First-principles data

crystal	symmetry	system	method	remark	result
bismite (Bi2O3)	-	mobile electrons	HSE06 with spin–orbit coupling	-	Seebeck coefficient at 900 K (doping 1e+18 per cm³) -705 μV/K; Seebeck coefficient at 900 K (doping 1e+19 per cm³) -507 μV/K; Seebeck coefficient at 900 K (doping 1e+20 per cm³) -311 μV/K; Seebeck coefficient at 900 K (doping 1e+21 per cm³) -130 μV/K
AuNa2As	Cmcm	mobile electrons	HSE06 with spin–orbit coupling	-	Seebeck coefficient at 900 K (doping 1e+18 per cm³) -299 μV/K; Seebeck coefficient at 900 K (doping 1e+19 per cm³) -339 μV/K; Seebeck coefficient at 900 K (doping 1e+20 per cm³) -167 μV/K
Ca2ZnWN4	Pmn21	electrons	r²SCAN with spin–orbit coupling	-	Seebeck coefficient at 900 K (doping 1e+18 per cm³) -718 μV/K; Seebeck coefficient at 900 K (doping 1e+19 per cm³) -520 μV/K; Seebeck coefficient at 900 K (doping 1e+20 per cm³) -321 μV/K; Seebeck coefficient at 900 K (doping 1e+21 per cm³) -127 μV/K
β′-MoO3	-	mobile electrons	HSE06 with spin–orbit coupling	-	Seebeck coefficient at 900 K (doping 1e+18 per cm³) -690 μV/K; Seebeck coefficient at 900 K (doping 1e+19 per cm³) -492 μV/K; Seebeck coefficient at 900 K (doping 1e+20 per cm³) -295 μV/K; Seebeck coefficient at 900 K (doping 1e+21 per cm³) -114 μV/K
AgAuF6	R-3	electrons	r²SCAN with spin–orbit coupling	The undoped crystal's own electrons and holes change the coefficient by 10 μV/K or more up to 10¹⁸ per cm³ at 600 K and up to 10¹⁹ at 900 K, and the second set's often at heavier doping and lower temperature too. Those values, of which some even have their sign reversed, hang on the gap, and on giving electrons and holes the same relaxation time. r2SCAN usually makes a gap too narrow. HSE06 gives these bands a gap of 1.39 eV	Seebeck coefficient at 900 K (doping 1e+18 per cm³) 42 μV/K; Seebeck coefficient at 900 K (doping 1e+19 per cm³) -230 μV/K; Seebeck coefficient at 900 K (doping 1e+20 per cm³) -392 μV/K; Seebeck coefficient at 900 K (doping 1e+21 per cm³) -205 μV/K
SbTeI	C2/m	mobile electrons	r²SCAN with spin–orbit coupling	The undoped crystal's own electrons and holes change the coefficient by 10 μV/K or more up to 10¹⁸ per cm³ at 900 K, and the second set's often at heavier doping and lower temperature too. Those values hang on the gap, and on giving electrons and holes the same relaxation time. r2SCAN usually makes a gap too narrow. HSE06 gives these bands a gap of 1.04 eV	Seebeck coefficient at 900 K (doping 1e+18 per cm³) -419 μV/K; Seebeck coefficient at 900 K (doping 1e+19 per cm³) -360 μV/K; Seebeck coefficient at 900 K (doping 1e+20 per cm³) -182 μV/K; Seebeck coefficient at 900 K (doping 1e+21 per cm³) -65 μV/K
C2H8NNaO6P2	P-1	holes	r²SCAN with spin–orbit coupling	-	Seebeck coefficient at 900 K (doping 1e+18 per cm³) 759 μV/K; Seebeck coefficient at 900 K (doping 1e+19 per cm³) 560 μV/K; Seebeck coefficient at 900 K (doping 1e+20 per cm³) 362 μV/K; Seebeck coefficient at 900 K (doping 1e+21 per cm³) 165 μV/K
(H3O)2ZrF6	C2/c	electrons	HSE06 with spin–orbit coupling	The electrons are so heavy that they may hop rather than move in bands, which the calculation assumes	Seebeck coefficient at 900 K (doping 1e+18 per cm³) -854 μV/K; Seebeck coefficient at 900 K (doping 1e+19 per cm³) -655 μV/K; Seebeck coefficient at 900 K (doping 1e+20 per cm³) -457 μV/K; Seebeck coefficient at 900 K (doping 1e+21 per cm³) -254 μV/K
BaLiB3S6	Cc	p-type conduction	r²SCAN with spin–orbit coupling	-	Seebeck coefficient at 900 K (doping 1e+18 per cm³) 757 μV/K; Seebeck coefficient at 900 K (doping 1e+19 per cm³) 558 μV/K; Seebeck coefficient at 900 K (doping 1e+20 per cm³) 360 μV/K; Seebeck coefficient at 900 K (doping 1e+21 per cm³) 160 μV/K
Bi2CaB4O10	P-1	mobile electrons	r²SCAN with spin–orbit coupling	-	Seebeck coefficient at 900 K (doping 1e+18 per cm³) -729 μV/K; Seebeck coefficient at 900 K (doping 1e+19 per cm³) -531 μV/K; Seebeck coefficient at 900 K (doping 1e+20 per cm³) -332 μV/K; Seebeck coefficient at 900 K (doping 1e+21 per cm³) -127 μV/K
Zn2YbAs2	P-3m1	mobile electrons	r²SCAN with spin–orbit coupling	The undoped crystal's own electrons and holes change the coefficient by 10 μV/K or more up to 10²⁰ per cm³ at 300 K, up to 10²¹ at 600 K and up to 10²¹ at 900 K, and the second set's often at heavier doping and lower temperature too. Those values hang on the overlap, and on giving electrons and holes the same relaxation time. r2SCAN can close a real gap. HSE06 gives these bands a gap of 0.55 eV	Seebeck coefficient at 900 K (doping 1e+18 per cm³) -82 μV/K; Seebeck coefficient at 900 K (doping 1e+19 per cm³) -82 μV/K; Seebeck coefficient at 900 K (doping 1e+20 per cm³) -81 μV/K; Seebeck coefficient at 900 K (doping 1e+21 per cm³) -73 μV/K
wurtzite AlP	P6_3mc	p-type conduction	r²SCAN with spin–orbit coupling	-	Seebeck coefficient at 900 K (doping 1e+18 per cm³) 708 μV/K; Seebeck coefficient at 900 K (doping 1e+19 per cm³) 510 μV/K; Seebeck coefficient at 900 K (doping 1e+20 per cm³) 315 μV/K; Seebeck coefficient at 900 K (doping 1e+21 per cm³) 143 μV/K
MgCdTe2	I-42d	electrons	HSE06 with spin–orbit coupling	-	Seebeck coefficient at 900 K (doping 1e+18 per cm³) -403 μV/K; Seebeck coefficient at 900 K (doping 1e+19 per cm³) -214 μV/K; Seebeck coefficient at 900 K (doping 1e+20 per cm³) -78 μV/K
ordered In0.5Ga0.5N	Pmc2_1	p-type conduction	r²SCAN with spin–orbit coupling	The undoped crystal's own electrons and holes change the coefficient by 10 μV/K or more up to 10¹⁸ per cm³ at 900 K, and the second set's often at heavier doping and lower temperature too. Those values hang on the gap, and on giving electrons and holes the same relaxation time. r2SCAN usually makes a gap too narrow. HSE06 gives these bands a gap of 1.60 eV	Seebeck coefficient at 900 K (doping 1e+18 per cm³) 434 μV/K; Seebeck coefficient at 900 K (doping 1e+19 per cm³) 527 μV/K; Seebeck coefficient at 900 K (doping 1e+20 per cm³) 339 μV/K; Seebeck coefficient at 900 K (doping 1e+21 per cm³) 176 μV/K
NdLiGe	P-62m	mobile electrons	r²SCAN with spin–orbit coupling	The undoped crystal's own electrons and holes change the coefficient by 10 μV/K or more up to 10¹⁹ per cm³ at 300 K, up to 10²⁰ at 600 K and up to 10²⁰ at 900 K, and the second set's often at heavier doping and lower temperature too. Those values hang on the overlap, and on giving electrons and holes the same relaxation time. r2SCAN can close a real gap. In the DFT code and without spin-orbit coupling, HSE06 gives these bands no gap	Seebeck coefficient at 900 K (doping 1e+18 per cm³) -31 μV/K; Seebeck coefficient at 900 K (doping 1e+19 per cm³) -34 μV/K; Seebeck coefficient at 900 K (doping 1e+20 per cm³) -60 μV/K; Seebeck coefficient at 900 K (doping 1e+21 per cm³) -40 μV/K
InBiSeS2	P2_1/m	mobile electrons	HSE06 with spin–orbit coupling	-	Seebeck coefficient at 900 K (doping 1e+18 per cm³) -571 μV/K; Seebeck coefficient at 900 K (doping 1e+19 per cm³) -377 μV/K; Seebeck coefficient at 900 K (doping 1e+20 per cm³) -194 μV/K; Seebeck coefficient at 900 K (doping 1e+21 per cm³) -57 μV/K
PdNi3Ti2HfAs4	Pm	p-type conduction	r²SCAN with spin–orbit coupling	The undoped crystal's own electrons and holes change the coefficient by 10 μV/K or more up to 10²⁰ per cm³ at 300 K, up to 10²¹ at 600 K and up to 10²¹ at 900 K, and the second set's often at heavier doping and lower temperature too. Those values, of which some even have their sign reversed, hang on the overlap, and on giving electrons and holes the same relaxation time. r2SCAN can close a real gap. HSE06 gives these bands no gap	Seebeck coefficient at 900 K (doping 1e+18 per cm³) -2 μV/K; Seebeck coefficient at 900 K (doping 1e+19 per cm³) -2 μV/K; Seebeck coefficient at 900 K (doping 1e+20 per cm³) 2 μV/K; Seebeck coefficient at 900 K (doping 1e+21 per cm³) 28 μV/K
AlZnON	Pmc2_1	mobile electrons	r²SCAN with spin–orbit coupling	-	Seebeck coefficient at 900 K (doping 1e+18 per cm³) -480 μV/K; Seebeck coefficient at 900 K (doping 1e+19 per cm³) -286 μV/K; Seebeck coefficient at 900 K (doping 1e+20 per cm³) -117 μV/K
AgYS2	P3m1	mobile electrons	HSE06 with spin–orbit coupling	-	Seebeck coefficient at 900 K (doping 1e+18 per cm³) -776 μV/K; Seebeck coefficient at 900 K (doping 1e+19 per cm³) -577 μV/K; Seebeck coefficient at 900 K (doping 1e+20 per cm³) -380 μV/K; Seebeck coefficient at 900 K (doping 1e+21 per cm³) -192 μV/K
PbFCl-type CaHCl	-	p-type conduction	HSE06 with spin–orbit coupling	-	Seebeck coefficient at 900 K (doping 1e+18 per cm³) 798 μV/K; Seebeck coefficient at 900 K (doping 1e+19 per cm³) 599 μV/K; Seebeck coefficient at 900 K (doping 1e+20 per cm³) 400 μV/K; Seebeck coefficient at 900 K (doping 1e+21 per cm³) 199 μV/K
CaGeB2O6	R-3	mobile electrons	HSE06 with spin–orbit coupling	-	Seebeck coefficient at 900 K (doping 1e+18 per cm³) -696 μV/K; Seebeck coefficient at 900 K (doping 1e+19 per cm³) -498 μV/K; Seebeck coefficient at 900 K (doping 1e+20 per cm³) -302 μV/K; Seebeck coefficient at 900 K (doping 1e+21 per cm³) -117 μV/K
CaHI	P4/nmm	p-type conduction	HSE06 with spin–orbit coupling	-	Seebeck coefficient at 900 K (doping 1e+18 per cm³) 663 μV/K; Seebeck coefficient at 900 K (doping 1e+19 per cm³) 466 μV/K; Seebeck coefficient at 900 K (doping 1e+20 per cm³) 276 μV/K; Seebeck coefficient at 900 K (doping 1e+21 per cm³) 134 μV/K
CdCs3H5	I4/mcm	mobile electrons	r²SCAN with spin–orbit coupling	-	Seebeck coefficient at 900 K (doping 1e+18 per cm³) -708 μV/K; Seebeck coefficient at 900 K (doping 1e+19 per cm³) -510 μV/K; Seebeck coefficient at 900 K (doping 1e+20 per cm³) -314 μV/K; Seebeck coefficient at 900 K (doping 1e+21 per cm³) -133 μV/K
NbSiSb	P4/nmm	mobile electrons	r²SCAN with spin–orbit coupling	The undoped crystal's own electrons and holes change the coefficient by 10 μV/K or more up to 10²¹ per cm³ at 300 K, up to 10²¹ at 600 K and up to 10²¹ at 900 K, and the second set's often at heavier doping and lower temperature too. Those values hang on the overlap, and on giving electrons and holes the same relaxation time. HSE06 gives these bands no gap	Seebeck coefficient at 900 K (doping 1e+18 per cm³) -8 μV/K; Seebeck coefficient at 900 K (doping 1e+19 per cm³) -8 μV/K; Seebeck coefficient at 900 K (doping 1e+20 per cm³) -9 μV/K; Seebeck coefficient at 900 K (doping 1e+21 per cm³) -12 μV/K